La4Pd12Cu in Im-3m | r2SCAN | plasma frequency ωp 3.7 eV | rms Fermi velocity 0.71 ×10⁶ m/s | ħω_ln 8.9 meV | coupling-weighted RMS phonon energy 12 meV | λ⟨(ħω)²⟩ 17 meV² | phonon energy at 50% of the integrated e-ph coupling strength λ 10 meV
cubic La₆Mg₂₃C in Fm3̄m | r2SCAN | plasma frequency ωp 1.8 eV | rms Fermi velocity 0.18 ×10⁶ m/s | ħω_ln 13 meV | coupling-weighted RMS phonon energy 18 meV | λ⟨(ħω)²⟩ 170 meV² | phonon energy at 50% of the integrated e-ph coupling strength λ 12 meV
orthorhombic Ta₂C in Pnnm | r2SCAN | plasma frequency ωp 3.3 eV | rms Fermi velocity 0.51 ×10⁶ m/s | spin-summed Fermi-level DOS 0.23 per eV per atom | total e–ph coupling constant 0.22 | transport e-ph coupling strength (λtr) 0.23 | energy below which phonons contribute 50% of the transport coupling constant λtr 19 meV
NiAs-type PtSb | PBEsol + spin-orbit coupling | plasma frequency ωp 6.1 eV | rms Fermi velocity 0.78 ×10⁶ m/s | spin-summed Fermi-level DOS 0.47 per eV per atom | total e–ph coupling constant 0.62 | transport e-ph coupling strength (λtr) 0.64 | energy below which phonons contribute 50% of the transport coupling constant λtr 7.1 meV
tetragonal Sr₂PdPt₃Al₄ in P4̄m2 | PBEsol + spin-orbit coupling | plasma frequency along the a axis 4.6 eV | c-axis plasma frequency 3.1 eV
Zn15Ga in P-6m2 | r2SCAN | plasma frequency ωp 8.0 eV | rms Fermi velocity 1.34 ×10⁶ m/s | spin-summed Fermi-level DOS 0.20 per eV per atom | total e–ph coupling constant 0.65 | transport e-ph coupling strength (λtr) 0.70 | energy below which phonons contribute 50% of the transport coupling constant λtr 6.7 meV
hexagonal ZrTc₂ in P6₃/mmc | r2SCAN | plasma frequency ωp 4.0 eV | rms Fermi velocity 0.34 ×10⁶ m/s | spin-summed Fermi-level DOS 0.86 per eV per atom | total e–ph coupling constant 1.19 | transport e-ph coupling strength (λtr) 1.21 | energy below which phonons contribute 50% of the transport coupling constant λtr 15 meV
orthorhombic Zr₄SiN₂ in Cmcm | r2SCAN | plasma frequency along the a axis 3.5 eV | plasma frequency along the b axis 2.1 eV | c-axis plasma frequency 2.8 eV
YB2C2 in P4/mbm | r2SCAN | plasma frequency ωp 5.2 eV | rms Fermi velocity 0.77 ×10⁶ m/s | ħω_ln 39 meV | coupling-weighted RMS phonon energy 54 meV | λ⟨(ħω)²⟩ 1500 meV² | phonon energy at 50% of the integrated e-ph coupling strength λ 35 meV
cubic Pt₇Cu in Fm3̄m | r2SCAN | plasma frequency ωp 7.3 eV | rms Fermi velocity 0.50 ×10⁶ m/s | spin-summed Fermi-level DOS 1.24 per eV per atom | total e–ph coupling constant 0.46 | transport e-ph coupling strength (λtr) 0.46 | energy below which phonons contribute 50% of the transport coupling constant λtr 12 meV
hexagonal BaAu₂ in P6/mmm | PBEsol + spin-orbit coupling | plasma frequency along the a axis 4.6 eV | c-axis plasma frequency 3.2 eV
tetragonal SrIr₂Ge₂ in I4/mmm | PBEsol + spin-orbit coupling | plasma frequency ωp 3.8 eV | rms Fermi velocity 0.63 ×10⁶ m/s | spin-summed Fermi-level DOS 0.26 per eV per atom | total e–ph coupling constant 0.23 | transport e-ph coupling strength (λtr) 0.24 | energy below which phonons contribute 50% of the transport coupling constant λtr 12 meV
orthorhombic Nb₄Mo₃Ru in Pmmm | r2SCAN | plasma frequency ωp 6.0 eV | rms Fermi velocity 0.66 ×10⁶ m/s | spin-summed Fermi-level DOS 0.52 per eV per atom | total e–ph coupling constant 0.30 | transport e-ph coupling strength (λtr) 0.27 | energy below which phonons contribute 50% of the transport coupling constant λtr 24 meV
ZrCuSiAs in P4/nmm | r2SCAN | plasma frequency along the a axis 3.8 eV | c-axis plasma frequency 2.1 eV
tetragonal Sr₂Pb₃ in P4/mbm | r2SCAN | plasma frequency ωp 3.9 eV | rms Fermi velocity 0.64 ×10⁶ m/s | ħω_ln 5.3 meV | coupling-weighted RMS phonon energy 6.7 meV | λ⟨(ħω)²⟩ 35 meV² | phonon energy at 50% of the integrated e-ph coupling strength λ 4.7 meV
rhombohedral In₃Se₂ in R3̄m | r2SCAN | plasma frequency along the a axis 3.7 eV | c-axis plasma frequency 3.5 eV
C15 Laves phase BaPd2 in Fd-3m | r2SCAN | plasma frequency ωp 2.0 eV | rms Fermi velocity 0.40 ×10⁶ m/s | ħω_ln 8.4 meV | coupling-weighted RMS phonon energy 10 meV | λ⟨(ħω)²⟩ 14 meV² | phonon energy at 50% of the integrated e-ph coupling strength λ 9.6 meV
cubic BaPtSn in P2₁3 | r2SCAN | plasma frequency ωp 2.2 eV | rms Fermi velocity 0.54 ×10⁶ m/s | ħω_ln 8.2 meV | coupling-weighted RMS phonon energy 11 meV | λ⟨(ħω)²⟩ 20 meV² | phonon energy at 50% of the integrated e-ph coupling strength λ 8.7 meV
TiNb4Mn5 in P4/mmm | r2SCAN | plasma frequency ωp 4.8 eV | rms Fermi velocity 0.61 ×10⁶ m/s | spin-summed Fermi-level DOS 0.33 per eV per atom | total e–ph coupling constant 0.14 | transport e-ph coupling strength (λtr) 0.13 | energy below which phonons contribute 50% of the transport coupling constant λtr 27 meV
tetragonal La₃In₄Ge in I4/mcm | r2SCAN | plasma frequency along the a axis 2.2 eV | c-axis plasma frequency 2.2 eV
Zr3O in P6322 | r2SCAN | plasma frequency ωp 2.4 eV | rms Fermi velocity 0.22 ×10⁶ m/s | ħω_ln 17 meV | coupling-weighted RMS phonon energy 23 meV | λ⟨(ħω)²⟩ 400 meV² | phonon energy at 50% of the integrated e-ph coupling strength λ 18 meV
tetragonal Hf₃Ge₂ in P4/mbm | PBEsol + spin-orbit coupling | plasma frequency along the a axis 3.2 eV | c-axis plasma frequency 3.9 eV
hexagonal YHg₃ in P6₃/mmc | PBEsol + spin-orbit coupling | plasma frequency along the a axis 4.9 eV | c-axis plasma frequency 4.7 eV
Ta2Se in P4/nmm | r2SCAN | plasma frequency ωp 2.7 eV | rms Fermi velocity 0.27 ×10⁶ m/s | ħω_ln 11 meV | coupling-weighted RMS phonon energy 13 meV | λ⟨(ħω)²⟩ 200 meV² | phonon energy at 50% of the integrated e-ph coupling strength λ 11 meV
SrPdSi in P213 | r2SCAN | plasma frequency ωp 2.6 eV | rms Fermi velocity 0.54 ×10⁶ m/s | ħω_ln 16 meV | coupling-weighted RMS phonon energy 23 meV | λ⟨(ħω)²⟩ 88 meV² | phonon energy at 50% of the integrated e-ph coupling strength λ 16 meV
hexagonal Ni₃In₂Sn in P6/mmm | r2SCAN | plasma frequency ωp 5.1 eV | rms Fermi velocity 0.51 ×10⁶ m/s | ħω_ln 15 meV | coupling-weighted RMS phonon energy 18 meV | λ⟨(ħω)²⟩ 70 meV² | phonon energy at 50% of the integrated e-ph coupling strength λ 17 meV
ThSi2-type BaGe2 in I41/amd | r2SCAN | plasma frequency ωp 2.7 eV | rms Fermi velocity 0.45 ×10⁶ m/s | ħω_ln 10 meV | coupling-weighted RMS phonon energy 12 meV | λ⟨(ħω)²⟩ 130 meV² | phonon energy at 50% of the integrated e-ph coupling strength λ 9.5 meV
Bi-IV in Cmce | PBEsol + spin-orbit coupling | plasma frequency along the a axis 3.7 eV | plasma frequency along the b axis 4.1 eV | c-axis plasma frequency 4.3 eV
cubic CaBe₁₃ in Fm3̄c | r2SCAN | plasma frequency ωp 3.1 eV | rms Fermi velocity 0.58 ×10⁶ m/s | spin-summed Fermi-level DOS 0.10 per eV per atom | total e–ph coupling constant 0.19 | transport e-ph coupling strength (λtr) 0.20 | energy below which phonons contribute 50% of the transport coupling constant λtr 60 meV
BaAl4 in I4/mmm | r2SCAN | plasma frequency ωp 3.9 eV | rms Fermi velocity 0.77 ×10⁶ m/s | spin-summed Fermi-level DOS 0.24 per eV per atom | total e–ph coupling constant 0.31 | transport e-ph coupling strength (λtr) 0.34 | energy below which phonons contribute 50% of the transport coupling constant λtr 15 meV
orthorhombic Sc₄SbS₂ in Cmcm | PBEsol + spin-orbit coupling | plasma frequency along the a axis 2.4 eV | plasma frequency along the b axis 1.8 eV | c-axis plasma frequency 1.9 eV
tetragonal TiCoGa₅ in P4/mmm | r2SCAN | plasma frequency ωp 4.8 eV | rms Fermi velocity 0.60 ×10⁶ m/s | spin-summed Fermi-level DOS 0.36 per eV per atom | total e–ph coupling constant 0.41 | transport e-ph coupling strength (λtr) 0.41 | energy below which phonons contribute 50% of the transport coupling constant λtr 17 meV